Computed values

1. RuV₃Zr₂ (space group R-3m): r2SCAN electron occupation of the 4d subshell per zirconium atom 3.1, normalized first moment of the occupied Zr 4d projected density of states about E_F -1.48 eV, electron occupation of the 3d subshell per vanadium atom 3.9, normalized first moment of the occupied V 3d projected density of states about E_F -1.31 eV, electron occupation of the 4d subshell per ruthenium atom 7.3, normalized first moment of the occupied Ru 4d projected density of states about E_F -2.79 eV
2. Pd₃CoFe₂ (space group P2/m): LDA net spin moment 1.43 Bohr magnetons per atom
3. NbSrRb₅As₄ (space group Cc): r²SCAN+rVV10 atomic volume 35.6 Å³ per atom
4. AuSr₄N₂ (space group Cmcm): r²SCAN+rVV10 atomic volume 24.3 Å³ per atom